DFT results

Meep, on r2SCAN gives ZnSc₂Si₂ (C2/m) a wire-grid extinction ratio at 193 nm of 18.6 dB and a wire-grid transmittance at 193 nm of 33 %.
r2SCAN+U+rVV10 predicts that V₂CsI₈ (P1̄) has a volume of 42.1 Å³ per atom.
DFT-r2SCAN predicts that Ca2LaZn (I4/mmm) has an interband ε2 (3 eV) of 4.0 and an interband ε2 (5 eV) of 4.2.
DFT-PBEsol gives Mn2B (I4/mcm) (remark: without LO-TO splitting) a highest zone-center phonon of 636 cm⁻¹.
DFT-PBEsol gives BaSb₄ (P2₁/c) a volume of 39.6 Å³ per atom.
r2SCAN+U predicts that HfMnSr₂O₆ (C2/m) (evaluated at temperature T = 300 K) has a lattice thermal conductivity (a) of 4.5 W/(m K), a lattice thermal conductivity (b) of 4.4 W/(m K) and a lattice thermal conductivity (c) of 4.9 W/(m K).
r2SCAN+U predicts that Nb2WO7F (Cmmm) has an electrons per atom (filled shells, Nb 4d) of 2.5, a band centre from the Fermi level (filled shells, Nb 4d) of -6.58 eV, an electrons per atom (filled shells, W 5d) of 3.1, a band centre from the Fermi level (filled shells, W 5d) of -6.52 eV, an electrons per atom (filled shells, O 2p) of 4.8 and a band centre from the Fermi level (filled shells, O 2p) of -5.43 eV.
DFT-r2SCAN predicts that AlRhLa₄ (F4̄3m) has a density of 6.47 g/cm³.
DFT-r2SCAN gives TiP3O9 (Cc) a density of 2.87 g/cm³, an energy above competing phases of 22 meV/atom and a cohesive energy of 5.61 eV/atom.
r2SCAN+U gives Mn₈Sr₁₃O₃₀ (P1̄) an electron effective mass of 15.00 electron masses.
DFT-r2SCAN predicts that GaAg₂LaGe (P4/nmm) has an electrons per atom (filled shells, Ge 4p) of 3.2 and a band centre from the Fermi level (filled shells, Ge 4p) of -2.50 eV.
DFT-r2SCAN gives Bi₂IrCa₈ (C2/m) a states at Fermi level with spin-orbit coupling of 0.39 per eV per atom.
DFT-HSE06 predicts that La_Ca in CaGaO₄B (Ccc2) has a transition level above valence band (+1/-1) of 5.20 eV and a transition level below conduction band (+1/-1) of 0.65 eV.
r2SCAN+rVV10 predicts that C₂H₄Ba₂F₂O₆S₂ (P2₁/c) has a distance to the next valence band of 0.00 eV.
DFT-r2SCAN predicts that Sr2MgGa3Sn4 (P-4m2) has a bulk modulus of 46 GPa.
r2SCAN and HSE06 predicts that AgBa₂TeO₆ (I4/m) has an electronic permittivity of 5.38, an ionic permittivity of 12.5, a refractive index of 2.32, a birefringence of 0.416, a reflectance below the gap of 0.158 and an electronic polarisability of 20.9 Å³ per formula unit.
DFT-r2SCAN gives the (310) surface of Ti7W8 (P42/mnm) a surface energy of 2.73 J/m².
DFT-r2SCAN gives CuBa₄N₃ (P2/m) a largest atomic moment of 0.23 μB, a magnetisation of 0.01 T, a size of the spin polarisation at Fermi level of 48 % and a lead of parallel spins over the best other order of -48 meV per magnetic atom.
r2SCAN+rVV10 predicts that RbMnUTe3 (P21/m) has an energy above hull of 11 meV/atom, a cohesive energy of 4.00 eV/atom and a density of 5.73 g/cm³.
r2SCAN+rVV10 predicts that W₄Li₂O₈I₃Br₇ (P1̄) has a density of 5.48 g/cm³, an energy above competing phases of 10 meV/atom and a cohesive energy of 4.61 eV/atom.
HSE03 gives PbSn₂GeSe₈ (P2/m) ([100]–[010] shear strain: +1.5%) a density of states within about 0.4 eV of the Fermi level of 0.432 states/eV per atom.
DFT-r2SCAN predicts that Rh₅NiMn₆ (Immm) has a plasma frequency of 4.14 eV, a rms Fermi velocity of 3.92 ×10⁵ m/s, a resistivity times mean free path of 13.0 ×10⁻¹⁶ Ω m², a lowest plasma frequency of 3.98 eV, a highest plasma frequency of 4.31 eV and a resistivity times mean free path along best axis of 12.2 ×10⁻¹⁶ Ω m².
r2SCAN+U predicts that Os₂FeSrBa₄O₁₂ (P4) has a bulk modulus of 116 GPa.
DFT-r2SCAN gives CrCoTe₆ (R3̄) a formation energy of -0.07 eV per atom.